Ba4SbSe2 in I41/amd / r²SCAN+rVV10 / minimum Ba–Se interatomic distance 3.21 Å / minimum Ba–Sb interatomic distance 3.43 Å
MnPt3Sn4Sr2 in P-4m2 / r²SCAN / ρ 9.16 g cm⁻³
HoTaO4 in C2/c, Ta vacancy / r²SCAN with HSE06 band edges / unpaired-electron count n_unp at a net charge of -5 0.00
PTa in I41md, under uniaxial strain of +1.6% in the [110] direction, other dimensions fixed / r²SCAN / mean distance to the closest neighbouring atom 2.533 Å / smallest first-neighbour distance of phosphorus 2.533 Å / distance from P to its farthest first-shell neighbor 2.568 Å
BaGe2MgPt in I-4m2 / optB88-vdW / near-Fermi-level density of states (DOS, window half-width ≈ 0.2 eV) 0.420 states/eV per atom
Cs2O4S in Pnma, Na on the Cs site, 4c lattice site at (0.01, 0.25, 0.2) in reduced coordinates / r²SCAN with HSE06 band edges / ZPL energy for electron capture by the +1 charge state 5.88 eV / Franck-Condon shift d_FC for capture of an electron by a center of charge +1 1.28 eV / avg. phonon energy (e⁻ capture at q = +1) 78 meV / classical barrier for nonradiative electron capture in the +1 charge state 4.16 eV / vertical emission energy for radiative electron capture by the +1 state 4.61 eV / emission linewidth at 300 K for electron capture by the +1 charge state 0.78 eV
Cd3MgTe4 in Amm2, Bi on the Cd site (site 1 of 2), doped with 8.33% bismuth / r²SCAN / net spin magnetization integrated over the cell 1 μB / maximum site-projected spin moment 0.360 μB
Fe2NiPd9 in P4/mmm / r²SCAN / relative change in magnetic moment per unit volumetric strain, (dM/M)/(dV/V) 0.24 / B 175 GPa
Co6CuGa5 in Immm / r²SCAN / volume 11.6 Å³/atom
Br2Cs2F4Sn in I4/mmm / r²SCAN+rVV10 / mean net atomic charge of Cs from Bader analysis 0.90 e / mean net atomic charge of Sn from Bader analysis 2.50 e / mean net atomic charge of Br from Bader analysis -0.58 e / mean net atomic charge of F from Bader analysis -0.78 e
Ca3Fe3N5 in P-1, (10-1) surface, top layer Ca, then Fe / r²SCAN / bulk CBM minus lowest unoccupied surface-state energy 0.62 eV / mean in-plane tensile surface stress 1.8 N/m
HoNaSe2 in R-3m / r²SCAN+rVV10 / volume 24.8 Å³/atom